With DFT (r2SCAN), we obtain for Sc4IrGa12 (space group Im-3m) a wavelength (dip in reflectance) of 420 nm and a reflectance (dip in reflectance) of 49 %.
Calculations on C26H22N6S8 (space group P-1) with r2SCAN+rVV10 yield a wavelength (dip in reflectance) of 500 nm and a reflectance (dip in reflectance) of 7 %.
With DFT (r2SCAN), we obtain for YMoN2 (space group Pnma) a wavelength (dip in reflectance) of 580 nm and a reflectance (dip in reflectance) of 36 %.
Calculations on CsPdSe (space group C2/m) with r2SCAN+rVV10 yield a wavelength (dip in reflectance) of 500 nm and a reflectance (dip in reflectance) of 13 %.
Calculations on Y4BiTe3 (space group Cmmm) with r2SCAN+rVV10 yield a wavelength (dip in reflectance) of 690 nm and a reflectance (dip in reflectance) of 17 %.
Calculations on ScMgRh4Ga2 (space group P4/mmm) with DFT (r2SCAN) yield a wavelength (dip in reflectance) of 460 nm and a reflectance (dip in reflectance) of 41 %.
With DFT (r2SCAN), we obtain for SrMgGa (space group P4/nmm) a wavelength (dip in reflectance) of 440 nm and a reflectance (dip in reflectance) of 45 %.
With DFT (r2SCAN), we obtain for Y2CdGe2 (space group P4/mbm) a wavelength (dip in reflectance) of 700 nm and a reflectance (dip in reflectance) of 44 %.
With DFT (r2SCAN), we obtain for Pd2ZrAl (space group P4/mmm) a wavelength (dip in reflectance) of 420 nm and a reflectance (dip in reflectance) of 31 %.
Calculations on La3Mg3PdAu2 (space group P-62m) with DFT (r2SCAN) yield a wavelength (dip in reflectance) of 400 nm and a reflectance (dip in reflectance) of 41 %.
With DFT (r2SCAN), we obtain for BaCu2Sn2 (space group C2/m) a wavelength (dip in reflectance) of 690 nm and a reflectance (dip in reflectance) of 45 %.
Calculations on BaRh2Sb (space group R-3m) with r2SCAN+rVV10 yield a wavelength (dip in reflectance) of 480 nm and a reflectance (dip in reflectance) of 41 %.
Calculations on ScHf2Pt9 (space group P4/mmm) with DFT (r2SCAN) yield a wavelength (dip in reflectance) of 540 nm and a reflectance (dip in reflectance) of 53 %.
Calculations on Li2Au4AlSn (space group R-3m) with DFT (r2SCAN) yield a wavelength (dip in reflectance) of 670 nm and a reflectance (dip in reflectance) of 67 %.
Calculations on In3TeSe3 (space group R-3) with r2SCAN+rVV10 yield a wavelength (dip in reflectance) of 660 nm and a reflectance (dip in reflectance) of 28 %.
Calculations on Hf2ZrRh3 (space group P4/mmm) with DFT (r2SCAN) yield a wavelength (dip in reflectance) of 400 nm and a reflectance (dip in reflectance) of 36 %.